First-principles data

Sr5FeTi4O15 (space group C2/m) / r2SCAN+U shifted to the HSE06 gap / calculated offset of the absorption onset above the band gap: 0.16 eV / absorption threshold for vertical transitions at α = 10 μm⁻¹: 2.58 eV / α_dir(589 nm): 0.41 per μm / ideal solar cell efficiency η (thickness L = 0.5 μm, direct absorption): 17.7 %
HfPd9Sn2 (space group P4/mmm) / DFT (r2SCAN) / CIELAB lightness L*: 83 / CIELAB a*: -4 / color parameter b*: 1 / colour coordinate C* (CIELAB): 4
Ca3Ni6PtC2 (space group #166) / DFT (r2SCAN) / elastic shear modulus: 56.2 GPa / Young's modulus (Y): 147 GPa / Poisson's ratio: 0.31 / crystallographic density D_x: 7.14 g/cm^3 / B: 128 GPa / A^U: 0.40
XeCl4 (space group #87), at 4 GPa / HSE06+D3(BJ) / electron band mass: 0.57 m_e
AuCuCl6 (space group #148) / PET-MAD-S 1.6 (machine-learned potential) / lowest optical phonon frequency at Γ (imaginary shown as negative): 87.73 cm-1
Rb2CrTiS4 (space group #70) / hybrid DFT (HSE06) / calculated bandgap: 1.59 eV
Cr3Si-type V3As, (100)-oriented surface, top layer a half-occupied layer of V, then V2As / DFT (r2SCAN) / surface energy: 2.52 J/m^2
β-Si3N4 (space group #176), Al_Si–Si_N complex / hybrid DFT (HSE06) (remark: Al_Si–Si_N(+4) may not be converged) / metastable (4+/3+) defect level above the top of the valence band: 0.61 eV / metastable (4+/3+) defect level below the bottom of the conduction band: 5.16 eV